Calculated properties

With r²SCAN, we obtain for SnSi23 (Pm-3n) an electric field gradient Vzz at Sn of 0.00 ×10²¹ V/m².
With r²SCAN+rVV10, we obtain for Bi substituting for S (Bi_S) (next to 2 Co, 1 Cr and 1 Mg) in CrCoMgS4 (Imma) (sublattice concentration 1/16) a ΔE_sub of 2.98 eV.
With r²SCAN, we obtain for BaSrAu2 (Amm2) an imaginary part of the interband dielectric function at 0.5 eV of 41, an imaginary part of the interband dielectric function at 0.75 eV of 32, an imaginary part of the interband dielectric function at 1 eV of 21, an imaginary part of the interband dielectric function at 1.25 eV of 17, an imaginary part of the interband dielectric function at 1.5 eV of 12 and an imaginary part of the interband dielectric function at 2 eV of 4.9.
With r²SCAN+D3(BJ), we obtain for InGaBAlP4 (Pm) (remark: doubtful: it includes the strain energy of another functional's geometry) an enthalpy of mixing ΔH_mix from the Pm end members InGa2AlP4 and InB2AlP4 of 17.98 meV/atom.